DFT results

Co6TiSi6 (P6/mmm, no. 191) / r²SCAN / ε″ (interband, 0.5 eV): 66 / ε″ (interband, 0.75 eV): 34 / ε″ (interband, 1 eV): 27 / ε″ (interband, 1.25 eV): 28 / ε″ (interband, 1.5 eV): 23 / ε″ (interband, 2 eV): 13
InHo (Pm-3m, no. 221) / r²SCAN / ε″ (interband, 3 eV): 12 / ε″ (interband, 5 eV): 4.5